Computed values

We ran DFT (r2SCAN) on Au5In2Ga (P1) and found that its compression modulus is 85 GPa.
When a vacant B site (VB) in h-BN (P63/mmc) is calculated with r2SCAN+rVV10 with HSE06 band edges, the double donor level (2+/+) above E_v is 0.12 eV, the double donor level (2+/+) below E_c is 5.40 eV, the donor level (+/0) above E_v is 1.23 eV, the donor level (+/0) below E_c is 4.29 eV, the acceptor level (0/−) above E_v is 1.58 eV and the acceptor level (0/−) below E_c is 3.94 eV.